{"formula": "VMn5Al4", "sg": "P4/mmm", "xc": "r2SCAN+SOC", "spin magnetisation [T]": 1.19}
{"formula": "C24H20Mn3N10O10", "sg": "P-1, No. 2", "xc": "r2SCAN+SOC", "spin magnetisation [T]": 0.09}